LaBiS3 (space group Cmcm) was studied in HSE06+D3, where its unit cell volume equals 484.8 Å³, its number of formula units Z equals 4 and its volume per atom equals 24.24 Å³.